We ran r2SCAN + spin-orbit coupling on electrons in Zn2P2S6 (space group C2/m) and found that its maximum S²σ/τ at 300 K for abs(S) ≥ 100 μV/K is 2.8 ×10¹⁰ W/(m K² s). When electrons in InCuTe₂ (space group I4̄2d, tetragonal) is calculated with r2SCAN + spin-orbit coupling (remark: The undoped crystal's own electrons and holes change the coefficient by 10 μV/K or more up to 10¹⁸ per cm³ at 600 K and up to 10¹⁹ at 900 K, and the second set's often at heavier doping and lower temperature too. Those values hang on the gap, and on giving electrons and holes the same relaxation time. r2SCAN usually makes a gap too narrow. HSE06 gives these bands a gap of 0.80 eV), the (S²σ/τ)_max at T = 300 K is 7.4 ×10¹⁰ W/(m K² s), the (S²σ/τ)_max at T = 600 K is 26 ×10¹⁰ W/(m K² s) and the (S²σ/τ)_max at T = 900 K is 49 ×10¹⁰ W/(m K² s). When electrons in Ba₂TeF₂ (space group I4/mmm, tetragonal) is calculated with HSE06 + spin-orbit coupling, the maximum S²σ/τ at 300 K for abs(S) ≥ 100 μV/K is 3.5 ×10¹⁰ W/(m K² s), the maximum S²σ/τ at 600 K for abs(S) ≥ 100 μV/K is 12 ×10¹⁰ W/(m K² s) and the maximum S²σ/τ at 900 K for abs(S) ≥ 100 μV/K is 28 ×10¹⁰ W/(m K² s). When holes in TeO₂ (space group Fdd2, orthorhombic) is calculated with HSE06 + spin-orbit coupling, the (S²σ/τ)_max at T = 300 K is 27 ×10¹⁰ W/(m K² s), the (S²σ/τ)_max at T = 600 K is 46 ×10¹⁰ W/(m K² s) and the (S²σ/τ)_max at T = 900 K is 56 ×10¹⁰ W/(m K² s). We ran HSE06 + spin-orbit coupling on electrons in rosiaite-type CaSb₂O₆ and found that its (S²σ/τ)_max at T = 300 K is 2.7 ×10¹⁰ W/(m K² s), its (S²σ/τ)_max at T = 600 K is 7.4 ×10¹⁰ W/(m K² s) and its (S²σ/τ)_max at T = 900 K is 13 ×10¹⁰ W/(m K² s). When electrons in Ta₃LaO₉ (space group P2₁/m, monoclinic) is calculated with HSE06 + spin-orbit coupling, the (S²σ/τ)_max at T = 300 K is 8.7 ×10¹⁰ W/(m K² s), the (S²σ/τ)_max at T = 600 K is 22 ×10¹⁰ W/(m K² s) and the (S²σ/τ)_max at T = 900 K is 35 ×10¹⁰ W/(m K² s). When holes in NbAl₃Ca₃Si₂O₁₄ (space group P321, trigonal) is calculated with r2SCAN + spin-orbit coupling (remark: The holes are so heavy that they may hop rather than move in bands, which the calculation assumes), the (S²σ/τ)_max at T = 300 K is 14 ×10¹⁰ W/(m K² s), the (S²σ/τ)_max at T = 600 K is 17 ×10¹⁰ W/(m K² s) and the (S²σ/τ)_max at T = 900 K is 17 ×10¹⁰ W/(m K² s). We ran HSE06 + spin-orbit coupling on holes in SbAsSe₃ (space group P2₁/m, monoclinic) and found that its (S²σ/τ)_max at T = 300 K is 18 ×10¹⁰ W/(m K² s), its (S²σ/τ)_max at T = 600 K is 33 ×10¹⁰ W/(m K² s) and its (S²σ/τ)_max at T = 900 K is 43 ×10¹⁰ W/(m K² s). We ran HSE06 + spin-orbit coupling on holes in BiCa₂Sr₂SbO (space group I4mm, tetragonal) and found that its (S²σ/τ)_max at T = 300 K is 4.4 ×10¹⁰ W/(m K² s), its (S²σ/τ)_max at T = 600 K is 11 ×10¹⁰ W/(m K² s) and its (S²σ/τ)_max at T = 900 K is 19 ×10¹⁰ W/(m K² s). We ran r2SCAN + spin-orbit coupling on electrons in MnAlSi (space group I4mm) (remark: The undoped crystal's own electrons and holes change the coefficient by 10 μV/K or more up to 10¹⁸ per cm³ at 600 K and up to 10¹⁹ at 900 K, and the second set's often at heavier doping and lower temperature too. Those values hang on the gap, and on giving electrons and holes the same relaxation time. HSE06 gives these bands a gap of 2.00 eV) and found that its (S²σ/τ)_max at T = 300 K is 38 ×10¹⁰ W/(m K² s), its (S²σ/τ)_max at T = 600 K is 78 ×10¹⁰ W/(m K² s) and its (S²σ/τ)_max at T = 900 K is 100 ×10¹⁰ W/(m K² s). We ran HSE06 + spin-orbit coupling on holes in AlGeO₃ (space group P3̄1m, trigonal) and found that its maximum S²σ/τ at 300 K for abs(S) ≥ 100 μV/K is 5.1 ×10¹⁰ W/(m K² s). We ran r2SCAN + spin-orbit coupling on holes in AsO₂ (space group Pnma, orthorhombic) and found that its (S²σ/τ)_max at T = 300 K is 16 ×10¹⁰ W/(m K² s), its (S²σ/τ)_max at T = 600 K is 21 ×10¹⁰ W/(m K² s) and its (S²σ/τ)_max at T = 900 K is 21 ×10¹⁰ W/(m K² s). When electrons in RbSmO2 (space group R-3m) is calculated with r2SCAN + spin-orbit coupling, the (S²σ/τ)_max at T = 300 K is 11 ×10¹⁰ W/(m K² s), the (S²σ/τ)_max at T = 600 K is 30 ×10¹⁰ W/(m K² s) and the (S²σ/τ)_max at T = 900 K is 55 ×10¹⁰ W/(m K² s). When holes in PtSO₄ (space group P4₂/m, tetragonal) is calculated with HSE06 + spin-orbit coupling, the (S²σ/τ)_max at T = 300 K is 13 ×10¹⁰ W/(m K² s), the (S²σ/τ)_max at T = 600 K is 22 ×10¹⁰ W/(m K² s) and the (S²σ/τ)_max at T = 900 K is 23 ×10¹⁰ W/(m K² s). When electrons in half-Heusler BiCuMg (space group F4̄3m, cubic) is calculated with r2SCAN + spin-orbit coupling (remark: The undoped crystal's own electrons and holes change the coefficient by 10 μV/K or more up to 10²¹ per cm³ at 300 K, up to 10²¹ at 600 K and up to 10²¹ at 900 K, and the second set's often at heavier doping and lower temperature too. Those values hang on the overlap, and on giving electrons and holes the same relaxation time. r2SCAN can close a real gap. HSE06 gives these bands no gap), the (S²σ/τ)_max at T = 300 K is 0.69 ×10¹⁰ W/(m K² s), the (S²σ/τ)_max at T = 600 K is 2.8 ×10¹⁰ W/(m K² s) and the (S²σ/τ)_max at T = 900 K is 7.0 ×10¹⁰ W/(m K² s). We ran r2SCAN + spin-orbit coupling on holes in X1-La₂SiO₅ (remark: The holes are so heavy that they may hop rather than move in bands, which the calculation assumes) and found that its (S²σ/τ)_max at T = 300 K is 15 ×10¹⁰ W/(m K² s), its (S²σ/τ)_max at T = 600 K is 17 ×10¹⁰ W/(m K² s) and its (S²σ/τ)_max at T = 900 K is 16 ×10¹⁰ W/(m K² s). We ran HSE06 + spin-orbit coupling on electrons in irarsite (IrAsS) (space group P2₁3, cubic) and found that its maximum S²σ/τ at 300 K for abs(S) ≥ 100 μV/K is 2.9 ×10¹⁰ W/(m K² s). When holes in Zn₂MgAs₂ (space group P3̄m1, trigonal) is calculated with HSE06 + spin-orbit coupling, the maximum S²σ/τ at 300 K for abs(S) ≥ 100 μV/K is 5.5 ×10¹⁰ W/(m K² s) and the maximum S²σ/τ at 600 K for abs(S) ≥ 100 μV/K is 18 ×10¹⁰ W/(m K² s). We ran HSE06 + spin-orbit coupling on holes in In₂O₅P (space group P1̄, triclinic) and found that its (S²σ/τ)_max at T = 300 K is 11 ×10¹⁰ W/(m K² s), its (S²σ/τ)_max at T = 600 K is 17 ×10¹⁰ W/(m K² s) and its (S²σ/τ)_max at T = 900 K is 19 ×10¹⁰ W/(m K² s). When holes in HfOSe (space group P213) is calculated with HSE06 + spin-orbit coupling, the (S²σ/τ)_max at T = 300 K is 6.3 ×10¹⁰ W/(m K² s), the (S²σ/τ)_max at T = 600 K is 16 ×10¹⁰ W/(m K² s) and the (S²σ/τ)_max at T = 900 K is 28 ×10¹⁰ W/(m K² s). We ran HSE06 + spin-orbit coupling on holes in SnHgTl₂Se₄ (space group I4̄2m, tetragonal) and found that its (S²σ/τ)_max at T = 300 K is 3.4 ×10¹⁰ W/(m K² s), its (S²σ/τ)_max at T = 600 K is 8.5 ×10¹⁰ W/(m K² s) and its (S²σ/τ)_max at T = 900 K is 14 ×10¹⁰ W/(m K² s). When electrons in ZnAs₂F₁₂ (space group P1̄, triclinic) is calculated with r2SCAN + spin-orbit coupling, the (S²σ/τ)_max at T = 300 K is 3.6 ×10¹⁰ W/(m K² s), the (S²σ/τ)_max at T = 600 K is 9.8 ×10¹⁰ W/(m K² s) and the (S²σ/τ)_max at T = 900 K is 17 ×10¹⁰ W/(m K² s). When electrons in LaCaON (space group P4/mmm, tetragonal) is calculated with r2SCAN + spin-orbit coupling (remark: The undoped crystal's own electrons and holes change the coefficient by 10 μV/K or more up to 10¹⁹ per cm³ at 600 K and up to 10¹⁹ at 900 K, and the second set's often at heavier doping and lower temperature too. Those values hang on the gap, and on giving electrons and holes the same relaxation time. r2SCAN usually makes a gap too narrow. HSE06 gives these bands a gap of 0.90 eV), the (S²σ/τ)_max at T = 300 K is 6.3 ×10¹⁰ W/(m K² s), the (S²σ/τ)_max at T = 600 K is 22 ×10¹⁰ W/(m K² s) and the (S²σ/τ)_max at T = 900 K is 45 ×10¹⁰ W/(m K² s). When holes in In₅CuSe₄S₄ (space group P4̄2m, tetragonal) is calculated with HSE06 + spin-orbit coupling, the (S²σ/τ)_max at T = 600 K is 22 ×10¹⁰ W/(m K² s) and the (S²σ/τ)_max at T = 900 K is 24 ×10¹⁰ W/(m K² s).